First-principles data

r2SCAN meta-GGA run on YScOSe2 (P4/nmm, tetragonal), absolute temperature 300 K finished: force from third-order IFCs as % of that from second-order IFCs at classical thermal displacements = 17, four-phonon scattering as a percentage of all scattering of heat-carrying phonons = 12, coherences' conductivity κC as a percentage of total lattice thermal conductivity = 3
r2SCAN+rVV10 run on chalcopyrite MgSnSb2, absolute temperature 600 K finished: force from third-order IFCs as % of that from second-order IFCs at classical thermal displacements = 28, four-phonon scattering as a percentage of all scattering of heat-carrying phonons = 30, coherences' conductivity κC as a percentage of total lattice thermal conductivity = 3